Calculated properties

formula  space group  theory  electronic part of the relative permittivity (ε$_{el}$)  refraction index  linear birefringence  reflectivity below the band gap  α$_{e}$ [Å³ per formula unit]
MgNi4O8  R-3m  HSE06  6.60  2.57  1.106  0.193  21.0